{"compound": "B2 nickel monosilicide", "space_group": "Pm3̄m", "method": "DFT-r2SCAN", "electron phonon coupling lambda": 0.48, "three lowest branches share of lambda [%]": 86, "superconducting temperature [K]": 0.72, "superconducting temperature anisotropic [K]": 0.95, "superconducting temperature by McMillan's formula [K]": 0.87, "superconducting temperature by Allen and Dynes formula [K]": 0.89}
{"compound": "YBi2O4I", "space_group": "P4/mmm", "system": "at 600 K", "method": "DFT-r2SCAN", "lattice thermal conductivity within one 100 nm grain (a) [W/(m K)]": 3.4, "lattice thermal conductivity within one 100 nm grain (b) [W/(m K)]": 3.4, "lattice thermal conductivity within one 100 nm grain (c) [W/(m K)]": 0.59}
{"compound": "monoclinic zirconia", "system": "pair made of a Mg-on-Zr substitution and a C-on-O substitution (MgZr–CO)", "method": "DFT-HSE06", "metastable transition level above valence band (+4/+3) [eV]": 3.22, "metastable transition level below conduction band (+4/+3) [eV]": 1.99, "metastable transition level above valence band (+3/+2) [eV]": 1.96, "metastable transition level below conduction band (+3/+2) [eV]": 3.25, "metastable transition level above valence band (+2/+1) [eV]": 3.59, "metastable transition level below conduction band (+2/+1) [eV]": 1.61}
{"compound": "crystalline Re/a-HfO₂", "method": "DFT-r2SCAN", "remark": "a learned potential made the glass", "work function of the parted electrode [eV]": 4.999, "unrelaxed work of separation [J/m²]": 2.043}
{"compound": "Ta₅Pd₃Se", "space_group": "P4/nmm", "method": "DFT-r2SCAN", "calculated band gap [eV]": 0.0}
{"compound": "Sc₆PtTe₂", "space_group": "P6̄2m", "method": "DFT-r2SCAN", "lattice constant a [Å]": 7.792, "lattice constant c [Å]": 3.804, "density [g/cm³]": 5.978, "mean distance to the nearest neighbour [Å]": 2.883}
{"compound": "NiRhZnGe", "space_group": "I4̄m2", "method": "DFT-r2SCAN", "states at the Fermi level [per eV per atom]": 0.35}
{"compound": "CdInSbS(112̄0) surface", "space_group": "R3m", "system": "film thickness 8.8 Å", "method": "HSEsol", "remark": "doubtful: it includes the strain energy of another functional's geometry", "surface energy [J/m²]": 0.3}
{"compound": "Fe₅Sb(PO₄)₆", "space_group": "P1", "method": "r2SCAN+U", "volume [Å³ per atom]": 12}
{"compound": "Sc6NS2", "space_group": "P21/c", "method": "DFT-r2SCAN", "plasma frequency [eV]": 1.81, "rms Fermi velocity [×10⁵ m/s]": 1.68, "resistivity times mean free path [×10⁻¹⁶ Ω m²]": 27.5, "lowest plasma frequency [eV]": 1.35, "highest plasma frequency [eV]": 2.13, "resistivity times mean free path along best axis [×10⁻¹⁶ Ω m²]": 20.8}
{"compound": "cadmium germanium nitride", "space_group": "I4̄2d", "system": "C-on-N substitution (CN)", "method": "r2SCAN with HSE06 band edges", "zero phonon line (hole capture at charge -1) [eV]": 1.48, "relaxation energy (hole capture at charge -1) [eV]": 0.36, "mean phonon energy (hole capture at charge -1) [meV]": 53, "lower bound on the Huang Rhys factor (hole capture at charge -1)": 6.7, "classical barrier to nonradiative capture (hole capture at charge -1) [eV]": 0.90, "emission peak if radiative (hole capture at charge -1) [eV]": 1.13}
{"compound": "BaWTeO₅F₂", "space_group": "P2₁/c", "system": "Te monovacancy (VTe), optimal growth conditions for forming the defect", "method": "r2SCAN with HSE06 band edges", "remark": "further charges may be stable", "formation energy with Fermi level in mid gap [eV]": 3.93}
{"compound": "HfVSi₂O₇", "space_group": "C2", "method": "r2SCAN + SOC", "orbital moments (spins along b, V) [μB]": -0.031}
{"compound": "LaPdGa₂Si", "space_group": "I4mm", "method": "DFT-PBEsol", "calculated band gap [eV]": 0.0}
{"compound": "SrSiN₂", "space_group": "P2₁/c", "system": "Sm-on-Sr substitution (SmSr), optimal growth conditions for forming the defect", "method": "r2SCAN with HSE06 band edges", "formation energy with Fermi level at valence band top (charge +1) [eV]": -1.60, "formation energy with Fermi level at valence band top (charge 0) [eV]": 1.50, "formation energy with Fermi level at valence band top (charge -1) [eV]": 5.45}
{"compound": "ZrPb", "space_group": "Cmcm", "method": "DFT-r2SCAN", "density [g/cm³]": 9.979, "mean distance to the nearest neighbour [Å]": 2.995, "lattice constant a [Å]": 4.206, "lattice constant b [Å]": 10.99, "lattice constant c [Å]": 4.297, "mean distance from the Pb site to its 9 nearest neighbours [Å]": 3.124}
{"compound": "amorphous B–C–H (45 at.% B, 37 at.% C and 18 at.% H, 2.397 g/cc)", "method": "r2SCAN+rVV10", "remark": "a learned potential made the glass; the glass is under strong stress", "pressure [GPa]": 10.8}
{"compound": "Y₁₀Ge₃As₃", "space_group": "P6̄2m", "method": "DFT-r2SCAN", "unscreened plasma energy of free electrons [eV]": 2.06, "least unscreened plasma energy over polarisations [eV]": 1.94, "lowest plasmon [eV]": 15.06, "sunlight absorbed by an opaque piece [%]": 55, "daylight through a 10 nm film [%]": 33, "width of hyperbolic range [eV]": 0.00}
{"compound": "Ca2PdO4", "space_group": "Pbam", "system": "Pd on Ca's site, in equilibrium with the phases into which the crystal would decompose", "method": "r2SCAN with HSE06 band edges", "remark": "further charges may be stable", "formation energy with Fermi level in mid gap [eV]": 0.57}
{"compound": "ZnSiAsP", "space_group": "I212121", "system": "Al on Zn's site", "method": "r2SCAN with HSE06 band edges", "transition level above valence band (+1/0) [eV]": 1.78, "transition level below conduction band (+1/0) [eV]": 0.04}
{"compound": "SbSiTe₃", "space_group": "R3̄", "system": "Sb monovacancy (VSb), optimal growth conditions for forming the defect", "method": "r2SCAN+rVV10 with HSE06 band edges", "remark": "From another starting structure this defect rearranged the whole cell, so a lower form exists, its energies are upper limits, and its levels may be wrong", "formation energy with Fermi level at valence band top (charge 0) [eV]": 0.95, "formation energy with Fermi level at valence band top (charge -1) [eV]": 0.96, "formation energy with Fermi level at valence band top (charge -2) [eV]": 1.01, "formation energy with Fermi level at valence band top (charge -3) [eV]": 1.12}
{"compound": "L12 Cu₃Ag", "space_group": "Pm3̄m", "system": "neutral Cu monovacancy (VCu), Cu-rich conditions", "method": "DFT-r2SCAN", "formation energy [eV]": 0.8}
{"compound": "Y₅AgAl₂", "space_group": "I4/mcm", "method": "DFT-r2SCAN", "plasma frequency [eV]": 1.45, "rms Fermi velocity [×10⁵ m/s]": 1.74, "resistivity times mean free path [×10⁻¹⁶ Ω m²]": 44.9, "lowest plasma frequency [eV]": 1.39, "highest plasma frequency [eV]": 1.48, "resistivity times mean free path along best axis [×10⁻¹⁶ Ω m²]": 44.2}
{"compound": "Ag2CrF7", "space_group": "C2/c", "method": "r2SCAN+U", "magnetisation [T]": 0.094}